Computed values

Within r²SCAN, Pt2AgB (platinum silver boride) in Cmcm, #63 is found to have a width of hyperbolic range of 0.01 eV and a mean interband ε2 from 800 to 2500 nm of 27.
Within r2SCAN+U, Ba3Mn2ScO9 (barium manganese scandium oxide) in P-3m1, #164 is found to have a width of hyperbolic range of 0.00 eV and a mean interband ε2 from 800 to 2500 nm of 1.4.
La4Pt2Au intermetallic in I41/amd, #141 was studied in r²SCAN, where its width of hyperbolic range equals 0.00 eV and its mean interband ε2 from 800 to 2500 nm equals 43.
Within r2SCAN+rVV10, CuHfSnS3 in Pmma is found to have a width of hyperbolic range of 1.10 eV and a mean interband ε2 from 800 to 2500 nm of 2.4.
ordered Ag2Ga2.5Al0.5 in P2/m, #10 was studied in r²SCAN, where its width of hyperbolic range equals 0.00 eV and its mean interband ε2 from 800 to 2500 nm equals 55.
Ca3Al8 intermetallic in Immm, #71 was studied in r²SCAN, where its width of hyperbolic range equals 0.04 eV and its mean interband ε2 from 800 to 2500 nm equals 22.
Within r²SCAN, La3Y4Ag intermetallic in P4/mmm, #123 is found to have a width of hyperbolic range of 0.00 eV and a mean interband ε2 from 800 to 2500 nm of 35.
Sc6MgRh5 intermetallic in Immm, #71 was studied in r²SCAN, where its width of hyperbolic range equals 0.00 eV and its mean interband ε2 from 800 to 2500 nm equals 52.
Ni2IrSe6 (nickel iridium selenide) in C2/m, #12 was studied in r2SCAN+rVV10, where its width of hyperbolic range equals 0.00 eV and its mean interband ε2 from 800 to 2500 nm equals 39.
Within r²SCAN, Sc6MgAl intermetallic in P4/mmm, #123 is found to have a width of hyperbolic range of 0.00 eV and a mean interband ε2 from 800 to 2500 nm of 38.
Within r2SCAN+rVV10, Ba2SnBi4 intermetallic in I4/mmm, #139 is found to have a width of hyperbolic range of 0.00 eV and a mean interband ε2 from 800 to 2500 nm of 31.
Within r2SCAN+rVV10, Ta3NbSe2 in P4mm is found to have a width of hyperbolic range of 0.00 eV and a mean interband ε2 from 800 to 2500 nm of 38.
Within r²SCAN, TaNb12Pt3 intermetallic in Pmmm, #47 is found to have a width of hyperbolic range of 0.00 eV and a mean interband ε2 from 800 to 2500 nm of 71.
Within r²SCAN, Mg4Ag2ZnGa2 intermetallic in P-1, #2 is found to have a width of hyperbolic range of 0.00 eV and a mean interband ε2 from 800 to 2500 nm of 63.
Ti2S (titanium sulfide) in Pnma, #62 was studied in r²SCAN, where its width of hyperbolic range equals 0.00 eV and its mean interband ε2 from 800 to 2500 nm equals 46.
Within r²SCAN, La4MgAg5 intermetallic in P4/mmm, #123 is found to have a width of hyperbolic range of 0.00 eV and a mean interband ε2 from 800 to 2500 nm of 28.